Simulation summary

compound & space group & method & result \\
\hline
La4NiMn3O12 & P-1 & r²SCAN+U & unit cell volume 238.0 Å³; number of atoms in the cell 20 \\
NiPd & R-3m & GGA-PBEsol & unit cell volume (hexagonal axes, 6 atoms) 76.28 Å³ \\
cubic LaCaBa$_{2}$Sb$_{3}$ & No. 198 & r²SCAN+rVV10 & unit cell volume 1020 Å³; number of formula units Z 4 \\
Hf4C3N & Pm-3m & GGA-PBE & unit cell volume 98.93 Å³; number of atoms in the cell 8 \\
RbAuSe & Cmcm & r²SCAN & unit cell volume 395.8 Å³; number of atoms in the cell 12 \\
K2Np2S5 & Cmce & r²SCAN & unit cell volume 897.8 Å³; number of atoms in the cell 36 \\
hexagonal Sc$_{2}$SbBi & No. 194 & vdW-DF3-opt1 & unit cell volume (Z = 2) 205.1 Å³ \\
hexagonal cadmium telluride & No. 181 & SevenNet-l3i5 (machine-learned potential) & unit cell volume (6 atoms) 194.2 Å³ \\
triclinic Sn$_{2}$CoO$_{6}$ & No. 2 & r²SCAN+U+rVV10 & unit cell volume (Z = 8) 821.5 Å³ \\
orthorhombic TaLuN$_{2}$O & No. 46 & GGA-PBEsol & unit cell volume (20 atoms) 239.4 Å³ \\
rhombohedral InYMgSiO$_{6}$ & No. 146 & r²SCAN+rVV10 & unit cell volume (hexagonal axes, 30 atoms) 304.4 Å³ \\
orthorhombic lithium thioantimonate & No. 31 & r²SCAN & unit cell volume 351.2 Å³; number of atoms in the cell 16 \\